Computed values

We ran GGA-PBEsol on C3NSc5 in P63mc and found that its conventional cell volume (18 atoms) is 274.6 Å³.